Within r2SCAN with HSE06's shift, amorphous 91.3ZrO2-8.7La2O3 (mol%) (remark: a learned potential made the glass) is found to have a theoretical Tauc band gap of 5.188 eV and a RI at 633 nm of 2.162.
B2 HoRh was studied in r2SCAN meta-GGA, where its shear modulus μ equals 38.8 GPa, its elastic modulus equals 106 GPa, its ν equals 0.36, its calculated density equals 11.5 g/cm^3, its bulk modulus −V(∂P/∂V) equals 125 GPa and its elastic anisotropy (universal index) equals 0.01.
Within r2SCAN+rVV10, SrI2 (Pnma) is found to have an rms displacement u_rms of Sr along [100] at T = 298 K of 0.144 Å, a square root of the b-axis mean-square displacement of Sr at 298 K of 0.139 Å, a root-mean-square displacement of strontium along the c axis at 298 K of 0.140 Å, an rms displacement u_rms of I along [100] at T = 298 K of 0.139 Å, a square root of the b-axis mean-square displacement of I at 298 K of 0.154 Å and a root-mean-square displacement of iodine along the c axis at 298 K of 0.137 Å.
Within HSE06 hybrid DFT, SrCaN4 (C2) (-1% uniaxial strain along [010]) (remark: without LO-TO splitting) is found to have a highest phonon wavenumber at q = 0 (without LO–TO splitting) of 1666 cm⁻¹.
Within r2SCAN meta-GGA, ZnTa2O6 (P321) (remark: without LO-TO splitting) is found to have a highest phonon wavenumber at q = 0 (without LO–TO splitting) of 887 cm⁻¹.
Within PET-OMAD-S (machine-learned potential), HfZrGe (P4/nmm) is found to have a min. optical phonon freq. at Γ (imag. as negative) of 88.27 cm⁻¹.
Within r2SCAN meta-GGA, HfPt5Au2 (I4/mmm) is found to have an average volume per atom of 16.3 Å³ per atom.
Within GFN1-xTB (tight binding), SnBi2Se2Te2 (R3m) (ε_biax = +0.8% in the (0001) plane) is found to have an average volume per atom of 26.7 Å³ per atom.